Simulation summary

At the r2SCAN level, Ni2Ge (space group #194) shows a Vzz(Ge) of 8.63 ×10²¹ V/m², an EFG asymmetry (Ge) of 0.00, a magnitude of e²qQ/h at the Ge site of 40.9 MHz and a Ge NQR frequency ν_NQR (highest line) of 6.82 MHz.
According to PET-OMAD-S (machine-learned potential), NbVMo2B4 (space group #38) has a volume per atom of 10.1 Å³/atom.
According to r2SCAN+rVV10, Cs3SbTe4 (space group #217) has an EFG asymmetry (Te) of 0.00.
According to r2SCAN, Li4B9S9 (space group P-1) has a theoretical energy gap of 3.01 eV.
At the r2SCAN+U level, RbCr2SnO8 (space group C2/m) shows an absolute local spin moment on Cr including SOC of 0.42 μ_B and a net spin magnetisation including spin-orbit coupling of 1.00 μB per formula unit.
According to r2SCAN, Zr4GeC2Sb (space group P-6m2) has a small-sphere absorption in water over the 400–700 nm range of 15 μm²/μm³ and a small-sphere absorption in water over the 700–1350 nm range of 6.1 μm²/μm³.
According to PBEsol, La4Co5Ru (space group #12) has a theoretical density of 8.49 g/cc, a formation energy with respect to competing phases of 11 meV/atom and a density of states at the Fermi energy of 0.80 per eV per atom.
According to r2SCAN, YPt7Ge2 (space group #139) has a CIE L* of 79, a colour parameter a* of 2, a b* value of -2 and a C*ab of 3.
According to r2SCAN, antiperovskite Ca3GeN has a magnetization M of 0.11 μB/atom.
According to r2SCAN, MnNi4Pd (space group #216) has a Mn-3d N(EF) per eV per Mn atom of 0.24, a Ni-3d N(EF) per eV per Ni atom of 0.99 and a Pd-4d N(EF) per eV per Pd atom of 0.58.
According to r2SCAN, YMg2ZrAu4 (space group #123) has a Vzz(Y) of -0.08 ×10²¹ V/m², an EFG asymmetry (Y) of 0.00, a Vzz(Zr) of -0.23 ×10²¹ V/m², an EFG asymmetry (Zr) of 0.00, a magnitude of e²qQ/h at the Zr site of 0.993 MHz and a Zr NQR frequency ν_NQR (highest line) of 0.298 MHz.
According to r2SCAN+rVV10, Sr2Sc2Bi2P (space group #139) has a Vzz(P) of 2.76 ×10²¹ V/m² and an EFG asymmetry (P) of 0.00.
According to r2SCAN+rVV10 shifted to the HSE06 gap, Cs3RbCu2P2 (space group Pm) has an index of refraction at 589 nm along a principal axis tilted 27° from a of 2.55, an index of refraction at 589 nm for light polarized 48° from the c-axis of 2.95 and a refractive index along the b axis at 589 nm of 3.32.
According to r2SCAN, PdAlIrO6 (space group P-31c) has a plasma frequency ωp of 1.69 eV, a root mean square (RMS) electron velocity on the Fermi surface of 1.89 ×10⁵ m/s, a product of resistivity and mean free path of 38.9 ×10⁻¹⁶ Ω m², a minimum plasma frequency of 1.41 eV, a maximum plasma frequency of 2.13 eV and a ρ × λ (best axis) of 25.3 ×10⁻¹⁶ Ω m².
According to r2SCAN, PbZr3O8 (space group #121) has a band gap pressure coefficient of 14.3 meV/GPa, a theoretical dE_g/d ln V of -2.49 eV, a theoretical aV (lowest direct gap) of -3.11 eV and a bulk modulus of 173 GPa.
According to HSE06, the complex formed by Hf-site Ti and a missing Si atom in HfSiO4 (space group #141) (remark: the host may rearrange around Ti_Hf–v_Si(+1); a lower state of Ti_Hf–v_Si(+1) may be missing; Ti_Hf–v_Si can rearrange into a lower defect; v_Si(+2) can rearrange into a lower defect; the host may rearrange around v_Si(+2); v_Si can rearrange into a lower defect) has a complex binding energy (EF at the VBM, energy cost of separating the pair) of 2.40 eV.